According to TM, Ca3PdAg2 (space group P4/mmm, no. 123) has a cell volume V (Z = 1) of 140.5 Å³.